First-principles data

GGA-PBE predicts that antifluorite diiridium phosphide has a unit-cell volume of 174.7 Å³ and a number of atoms in the cell of 12. SevenNet-l3i5 (machine-learned potential) gives LuGaO$_{3}$ (space group R3, no. 146) a unit-cell volume (hexagonal axes, 30 atoms) of 365.6 Å³ and a volume per atom of 12.19 Å³.